First-principles data

- Ca12SnSi3O4 [Im-3m, #229]: DFT-PBEsol volume of the unit cell 826.5 Å³, number of formula units Z 2
- Lu5Pb3 [P63/mcm, #193]: DFT (r2SCAN) volume of the unit cell (16 atoms) 435.2 Å³
- Sr2ZrTcO6 [P4/mmm]: DFT (r2SCAN) volume of the unit cell (Z = 1) 133.7 Å³, volume per atom 13.37 Å³
- LiCuS [P1]: hybrid DFT (HSE06) volume of the unit cell (12 atoms) 184.9 Å³, volume per atom 15.41 Å³
- LuSbO4 [P4/nbm, #125]: WC volume of the unit cell (Z = 2) 144.2 Å³
- Pb2SeTe [Pm, #6]: DFT (r2SCAN) volume of the unit cell (12 atoms) 387.8 Å³, volume per atom 32.32 Å³
- YZnGa3 [I4mm, #107]: r²SCAN+SOC volume of the unit cell 184.6 Å³, number of atoms in the cell 10
- Hg2GaBi5 [Cm, #8]: PET-OMat-S (machine-learned potential) volume of the unit cell (Z = 2) 493.4 Å³
- FeNi9Cu2 [P4/mmm, #123]: EAM (force field) volume of the unit cell 133.4 Å³, number of atoms in the cell 12
- MgTiO3 [P4mm]: SevenNet-0 (machine-learned potential) volume of the unit cell 64.92 Å³, number of formula units Z 1
- Cd5SeTe4 [Imm2]: DFT-PBEsol volume of the unit cell 658.7 Å³, number of formula units Z 2, volume per atom 32.93 Å³
- YZr2Zn6 [P6/mmm, #191]: DFT (r2SCAN) volume of the unit cell 160.7 Å³, number of formula units Z 1